Calculated properties

[DD-RSH-CAM] Sr2MgWO6 (I4/m), Mg_{Sr} center: (2+/0) level relative to the valence band maximum = 1.88 eV, (2+/0) level's depth below the conduction band minimum = 3.87 eV, (0/−) level relative to the valence band maximum = 5.04 eV, (0/−) level's depth below the conduction band minimum = 0.71 eV
[HSE06] SbNO (Cc): calculated energy band gap = 2.69 eV
[LDA] Ga4Te3Se (P3m1): lowest zone-center optical phonon frequency (negative if imaginary) = 18.80 cm-1
[PBE0] monoclinic HfO2 (P21/c), Sc on Hf's site next to interstitial Li: (+/0) level relative to the valence band maximum = 0.70 eV
[r2SCAN] Cd2SiO4 (I-42d): V/N = 13.7 Å3/atom
[PBEsol] MgLuNO (P4/mmm): calculated energy band gap = 0.73 eV
[r2SCAN] AuTi5N4 (R-3m): avg. Bader vol. (Au) = 23.0 Å³, avg. Bader vol. (Ti) = 8.4 Å³, avg. Bader vol. (N) = 11.3 Å³
[HSE06] Sr2PtSbO6 (C2/m): calculated energy band gap = 1.78 eV
[r2SCAN with HSE06 band edges] SiC (P3m1), C vacancy, site 1c at 2/3 1/3 0.95, in the growth that favours it most: E_form (E_F at midgap) = 3.39 eV
[r2SCAN+U+rVV10] FrMoCl6 (C2/c): magnetisation μ_0M = 0.051 T
[HSE06] NaRhS2 (P-3m1): V/N = 17.7 Å3/atom
[r2SCAN] Sm3InN (Pm-3m): density of states at the Fermi energy = 0.36 per eV per atom
[r2SCAN] Rh2CuSn2 (Pmma) (remark: metallic, and in good metals electrons carry most of the heat): B/G = 3.60, longitudinal sound velocity = 4.67 km s⁻¹, transverse sound velocity = 2.10 km s⁻¹, average elastic wave velocity v_m = 2.37 km s⁻¹, Debye characteristic temperature = 274 K, amorphous limit of the lattice thermal conductivity = 0.74 W/mK
[r2SCAN with HSE06 band edges] Lu2Ge2O7 (P-1), Ge_{Lu} center, 2i site, fractional coordinates 0.23, 0.45, 0.24, growth regime where this defect forms most readily: defect formation energy ΔH_D,q (q = +1, E_F = E_V) = -1.39 eV, defect formation energy ΔH_D,q (q = 0, E_F = E_V) = 1.83 eV, defect formation energy ΔH_D,q (q = -1, E_F = E_V) = 4.60 eV
[r2SCAN+U] Cs3Mg2PuBr9 (P-3m1): electric field gradient (EFG) V_zz at magnesium nuclei = 0.049 ×10²¹ V/m², EFG asymmetry (Mg) = 0.15, Mg quadrupolar coupling constant C_Q (absolute value) = 0.238 MHz, highest ν_NQR(Mg) = 0.071 MHz
[r2SCAN] MgIr2Ga (Fm-3m): ε″ (interband, 0.5 eV) = 25, ε″ (interband, 0.75 eV) = 9.4, ε″ (interband, 1 eV) = 4.2, ε″ (interband, 1.25 eV) = 3.6, ε″ (interband, 1.5 eV) = 4.6, ε″ (interband, 2 eV) = 12
[r2SCAN] Sr2SnSi (Amm2): position of the reflectivity dip = 480 nm, R at the reflectance dip = 41 %
[r2SCAN] SrMgZnSn2 (I-4m2): avg. Bader vol. (Sr) = 21.7 Å³, avg. Bader vol. (Mg) = 7.5 Å³, avg. Bader vol. (Zn) = 21.7 Å³, avg. Bader vol. (Sn) = 40.5 Å³
[r2SCAN + SOC] Ti3GaC2 MAX phase, holes (remark: The undoped crystal's own electrons and holes change the coefficient by 10 μV/K or more up to 10²¹ per cm³ at 300 K, up to 10²¹ at 600 K and up to 10²¹ at 900 K, and the second set's often at heavier doping and lower temperature too. Those values hang on the overlap, and on giving electrons and holes the same relaxation time. r2SCAN can close a real gap. HSE06 gives these bands no gap): thermoelectric power at 300 K and a carrier density of 1e+18 cm⁻³ = 13 μV/K, thermoelectric power at 300 K and a carrier density of 1e+19 cm⁻³ = 13 μV/K, thermoelectric power at 300 K and a carrier density of 1e+20 cm⁻³ = 12 μV/K, thermoelectric power at 300 K and a carrier density of 1e+21 cm⁻³ = 11 μV/K
[r2SCAN] SrMgAu2 (R-3m): d_NN(Mg–Au) = 2.76 Å, d_NN(Sr–Au) = 3.25 Å
[r2SCAN with the gap of HSE06, with independent particles] CdZn2Se2Br2 (P-4m2): k_film(193 nm) = 1.18, refractive index n of the film at 193 nm = 2.51
[r2SCAN+rVV10, against HSE06's band edges] CdIn4As4S (R3m), O_{i} center: acceptor level above the VBM = 0.39 eV, deepest defect transition level, from the nearer of the VBM and CBM = 0.09 eV
[r2SCAN+rVV10 with HSE06 band edges] cubic ScAuSn(110)/tetragonal ZrO2(100) heterointerface: valence band offset ΔE_v (positive if lower in ZrO2) = 4.26 eV, conduction band offset ΔE_c (positive if lower in ZrO2) = -1.28 eV
[r2SCAN+D4] zircon-type ScPO4: ρ = 3.73 g cm⁻³, signed distance to the hull of all other phases (positive above) = -169 meV/atom; vs experimental value: density 3.7 g/cm³ (tetragonal)